NdNiIn [P-62m] / DFT-r2SCAN / unit-cell volume 192.3 Å³ / number of atoms in the cell 9 / volume per atom 21.37 Å³
MnCuAl2 [I4/mmm] / DFT-r2SCAN / unit-cell volume 107.5 Å³ / number of formula units Z 2
ZrTi2GeO8 [Cmm2] / DFT-PBEsol / unit-cell volume (Z = 2) 257.0 Å³
FePdNi [Ama2] / EAM (force field) (remark: doubtful: it relaxed to a cell whose proportions differ from the given one's by over 8%) / unit-cell volume (12 atoms) 150.7 Å³ / volume per atom 12.56 Å³
CuScF4 [R-3m] / DFT-PBE / unit-cell volume (hexagonal axes, Z = 3) 221.0 Å³
β-copper(I) chloride / SevenNet-l3i5+D3(BJ) (machine-learned potential) / unit-cell volume (Z = 2) 75.15 Å³ / volume per atom 18.79 Å³
Nb4WCN4 [P3m1] / DFT (LDA) / unit-cell volume (10 atoms) 106.3 Å³
NbWO5(OH) [P1] / r²SCAN+rVV10 / unit-cell volume 104.6 Å³ / number of formula units Z 1
Ag2HgGeS2Te2 [Fmm2] / PET-OMAD-S (machine-learned potential) / unit-cell volume (Z = 4) 854.0 Å³ / volume per atom 26.69 Å³
3R-molybdenum disulfide / MACE-MPA-0+D3(BJ) (machine-learned potential) / unit-cell volume (hexagonal axes, 9 atoms) 157.6 Å³ / volume per atom 17.51 Å³
ZrNi2Ir [Pmmn] / DFT-r2SCAN / unit-cell volume 111.9 Å³ / number of atoms in the cell 8 / volume per atom 13.99 Å³
Ga2O3 (gallium oxide) [Pbcn] / DFT-PBEsol / unit-cell volume (Z = 4) 188.9 Å³